DFT results

Cu2PdCl6 (P-31m, No. 162)
functional: DFT (r2SCAN)
unit cell volume (Z = 1): 173.6 Å³
volume per atom: 19.29 Å³

Mn2Rh3Ga (Cmmm, No. 65)
functional: DFT (r2SCAN)
unit cell volume (24 atoms): 331.7 Å³